tetragonal YSi<sub>2</sub> (001) on cubic TiN (100) was studied in r²SCAN+rVV10, where its work of separation equals 1.21 J/m², its shortest distance across equals 1.90 Å and its contact potential equals 1.76 eV. cubic CaO (100) on orthorhombic ScAlN<sub>2</sub> (110) [wurtzite (10-10)], lattice match 2 was studied in r²SCAN+rVV10, where its work of separation equals 1.36 J/m², its shortest distance across equals 1.93 Å and its interface dipole equals -1.56 eV. hexagonal CaIn<sub>2</sub>P<sub>2</sub> (10-10) on β-BaCu<sub>4</sub>S<sub>3</sub> (011) was studied in r²SCAN+rVV10, where its work of separation equals 0.682 J/m², its shortest distance across equals 2.28 Å and its interface dipole equals -1.08 eV. cubic SiGe (110) on ilmenite-type CaSnO<sub>3</sub> (10-14) was studied in r²SCAN+rVV10, where its work of separation equals 1.90 J/m², its shortest distance across equals 1.64 Å and its interface dipole equals 1.11 eV.